Calculated properties

Sc2FeSn2 intermetallic (C2/m) was studied in DFT (r2SCAN), where its unit cell volume equals 426.0 Å³ and its number of formula units Z equals 4.
the lead cadmium tin selenide PbCdSn2Se4 (Cccm) was studied in DFT (PBEsol), where its unit cell volume (Z = 4) equals 828.9 Å³.
double perovskite Sr2CdWO6 (P2_1/c) was studied in DFT (r2SCAN), where its unit cell volume equals 273.2 Å³ and its number of atoms in the cell equals 20.
TiTaSiGe (Pmmm) was studied in PET-OMAD-S (machine-learned potential), where its unit cell volume equals 124.2 Å³, its number of formula units Z equals 2 and its volume per atom equals 15.53 Å³.
Within rev-vdW-DF2, the tungsten molybdenum sulfide WMoS4 (P-6m2) is found to have a unit cell volume of 108.1 Å³ and a number of formula units Z of 1.
the cadmium mercury zinc telluride Cd2HgZnTe4 (P-4m2) was studied in AM05, where its unit cell volume equals 267.6 Å³ and its number of atoms in the cell equals 8.
Within PBE0, Ag2In4BiSbS4 (C222) is found to have a unit cell volume of 681.7 Å³ and a number of formula units Z of 2.
Within DFT (r2SCAN), the cesium copper iodide CsCuI2 (I-42d) is found to have a unit cell volume (Z = 4) of 631.8 Å³.
Zr5Sb3O (P63/mcm) was studied in DFT (r2SCAN), where its unit cell volume (18 atoms) equals 353.2 Å³ and its volume per atom equals 19.62 Å³.
Within DFT (r2SCAN), the mercury cadmium tin sulfide Hg2CdSn2S5 (R3m) is found to have a unit cell volume (hexagonal axes, 30 atoms) of 666.5 Å³ and a volume per atom of 22.22 Å³.
Within PET-OMAD-S (machine-learned potential), GaSb (gallium antimonide) (C2/m) is found to have a unit cell volume of 230.1 Å³ and a number of atoms in the cell of 8.
Within DFT (r2SCAN), Hf2Ti4TaNb2 (P-1) is found to have a unit cell volume of 168.9 Å³ and a number of formula units Z of 1.
Within DFT (r2SCAN), Sb2O3 (antimony(III) oxide) (R-3c) is found to have a unit cell volume (hexagonal axes) of 467.2 Å³ and a number of formula units Z of 6.
the platinum telluride Pt7Te (Fm-3m) was studied in GFN1-xTB (tight binding), where its unit cell volume (32 atoms) equals 554.5 Å³.
Within DFT (PBEsol), SnGe2Si4C3 (Cm) is found to have a unit cell volume (Z = 2) of 290.5 Å³.
the strontium cobalt rhodium phosphide SrCo4RhP2 (Immm) was studied in PET-OMat-S (machine-learned potential), where its unit cell volume (16 atoms) equals 224.8 Å³.